CrIrTe in #63 by r2SCAN+D3(BJ) → cell volume 238.6 Å³, number of atoms in the cell 12
PbGa2O4 in #40 by r2SCAN+rVV10 → cell volume 412.4 Å³, number of atoms in the cell 28, volume per atom 14.73 Å³
AgMg4Zn in #65 by hybrid DFT (HSE06) → cell volume 237.4 Å³, number of atoms in the cell 12, volume per atom 19.78 Å³
Be2Mg3SSe4 in #119 by DFT (PBEsol) → cell volume (Z = 2) 428.1 Å³, volume per atom 21.40 Å³
ZrTa2Ge6 in #21 by DFT (PBEsol) → cell volume 294.0 Å³, number of formula units Z 2
Zr2Co4MgZn in #38 by DFT (PBEsol) → cell volume 218.7 Å³, number of atoms in the cell 16
Ta2NbVO10 in Pm by PET-OMat-S (machine-learned potential) → cell volume 172.7 Å³, number of formula units Z 1
AgIn4I5 in #166 by PBEsol0 → cell volume (hexagonal axes) 1114 Å³, number of formula units Z 3
AgInP2Se6 in #163 by HSE06+D3 → cell volume (20 atoms) 500.8 Å³, volume per atom 25.04 Å³
InGaPAs in #8 by DFT (PBE) → cell volume 399.7 Å³, number of formula units Z 4
TiCuGeSi in #129 by DFT (PBEsol) → cell volume 111.3 Å³, number of atoms in the cell 8, volume per atom 13.91 Å³
livingstonite (HgSb4S8) by rev-vdW-DF2 → cell volume (Z = 8) 2495 Å³
SrLaPd in #63 by r2SCAN+rVV10 → cell volume 414.2 Å³, number of formula units Z 4
Sc2SbSe in #55 by DFT (r2SCAN) → cell volume (Z = 4) 374.6 Å³
SrCu2Ga in #12 by HISS → cell volume 170.7 Å³, number of atoms in the cell 8
MoMnNi2P4 in #25 by DFT (r2SCAN) → cell volume (Z = 2) 207.7 Å³
AgAlS2 in #15 by hybrid DFT (HSE06) (remark: doubtful: it relaxed to a cell whose proportions differ from the given one's by over 8%) → cell volume 370.8 Å³, number of formula units Z 4
AcSbS3 in #33 by r2SCAN+rVV10 → cell volume 502.6 Å³, number of atoms in the cell 20, volume per atom 25.13 Å³
half-Heusler TiPtSn by MACE-MPA-0 (machine-learned potential) → cell volume 241.7 Å³, number of atoms in the cell 12
Zr5C4 in #166 by DFT (PBEsol) → cell volume (hexagonal axes) 381.7 Å³, number of formula units Z 3
Sc2Rh3Si5 in #15 by DFT (r2SCAN) → cell volume (Z = 4) 615.2 Å³
Tl2W3Mo3Te6 in #174 by DFT (r2SCAN) → cell volume 376.2 Å³, number of atoms in the cell 14
TiTaSi in #70 by DFT (r2SCAN) → cell volume (48 atoms) 757.0 Å³
Ag7Ni3 in #12 by EAM (force field) → cell volume (Z = 2) 310.9 Å³, volume per atom 15.54 Å³